Calculated properties

When LaYPt$_{2}$ [Amm2, No. 38] (+1.6% (001) biaxial strain, out-of-plane dimension fixed) is calculated with r2SCAN, the lowest ω$_{opt}$(Γ) (< 0 if imaginary) is 61.51 cm^-1.

When tungsten trioxide [P-42$_{1}$m, No. 113] (biaxially strained by +1.5% in the (001) plane) is calculated with MACE-MPA-0 (machine-learned potential) (remark: doubtful), the lowest ω$_{opt}$(Γ) (< 0 if imaginary) is 39.06 cm^-1.

When PbGaAlSe4 [P4/nbm] is calculated with HSE06, the lowest ω$_{opt}$(Γ) (< 0 if imaginary) is 14.48 cm^-1.

We ran MACE-MPA-0 (machine-learned potential) on TaNb$_{3}$As$_{4}$O$_{4}$ [Cm, No. 8] and found that its lowest ω$_{opt}$(Γ) (< 0 if imaginary) is 29.59 cm^-1.